Computed values

orthorhombic Y<sub>6</sub>GaAl<sub>5</sub> [Cmmm, no. 65]
functional: DFT (r2SCAN)
CIELAB lightness L*: 83
CIE a*: -1
b*: 2
chroma in the CIE L*a*b* colour space: 2